At the r2SCAN level, Al<sub>3</sub>P<sub>2</sub>As in I-4m2 (remark: doubtful) shows an effective mass of electrons of 0.33 m0.